Compound & Space group & Method & Principal component of the electric field gradient at the titanium site [×10²¹ V/m²] & Titanium electric field gradient (EFG) asymmetry parameter & abs(C$_Q$) for Ti [MHz] & Highest ν$_{NQR}$(Ti) [MHz] & Principal component of the electric field gradient at the chromium site [×10²¹ V/m²] & Chromium electric field gradient (EFG) asymmetry parameter \\
\hline
tetragonal Ti$_4$CrGe$_3$ & I4/mcm, #140 & r2SCAN meta-GGA & -0.96 & 0.22 & 5.76 & 1.23 & -1.09 & 0.35 \\